First-principles data

According to HSE06 hybrid DFT, SrTaBO5 in C2/c has a cell volume V (32 atoms) of 372.5 Å³.
At the r2SCAN meta-GGA level, HgNb2O6 in Pbcn shows a cell volume V of 461.2 Å³ and a number of formula units Z of 4.
According to r2SCAN+U, Cr1 F8 Na2 Sc1 in Cmmm, #65 has a cell volume V (Z = 2) of 314.4 Å³.
According to PET-OMAD-S (machine-learned potential), Cu2 Mg1 S4 Si1 in I-42m, #121 has a cell volume V (16 atoms) of 291.9 Å³.
According to r2SCAN meta-GGA, B6 N4 O3 in P31m, #157 has a cell volume V (Z = 3) of 374.4 Å³.
At the PET-OMAD-S (machine-learned potential) level, beta-strontium disilicide shows a cell volume V of 264.3 Å³, a number of atoms in the cell of 12 and a volume per atom of 22.02 Å³.
At the r2SCAN meta-GGA level, Hf7 O56 P16 W1 in P1, #1 shows a cell volume V of 1166 Å³ and a number of atoms in the cell of 80.
According to r2SCAN+SOC, Pd1 Rb2 Se2 in Immm, #71 has a cell volume V (10 atoms) of 296.1 Å³.
At the GGA-PBEsol level, Cu1 K1 Te1 in Cmcm, #63 shows a cell volume V of 481.8 Å³ and a number of atoms in the cell of 12.
According to PET-OMAD-S (machine-learned potential), Ge1 Si2 in P3m1, #156 has a cell volume V of 249.7 Å³ and a number of atoms in the cell of 12.
At the GGA-PBEsol level, stannite CZGSe in I-42m, #121 shows a cell volume V (Z = 2) of 342.4 Å³.
At the r2SCAN meta-GGA level, Ag1 Mg1 Te3 Y1 in R3m, #160 shows a cell volume V (hexagonal axes) of 585.9 Å³ and a number of atoms in the cell of 18.
At the r2SCAN+rVV10 level, Hf1 Ni1 Y1 in P4/nmm, #129 shows a cell volume V (Z = 2) of 127.5 Å³.
At the r2SCAN meta-GGA level, Pt3 Si1 in C2/m, #12 shows a cell volume V (16 atoms) of 238.2 Å³ and a volume per atom of 14.89 Å³.
According to r2SCAN meta-GGA, Mg1 Y2 in I4/mmm, #139 has a cell volume V (6 atoms) of 178.2 Å³.
According to PET-OMat-S (machine-learned potential), In1 Ni2 O6 Ti1 in R3, #146 has a cell volume V (hexagonal axes, 30 atoms) of 325.3 Å³.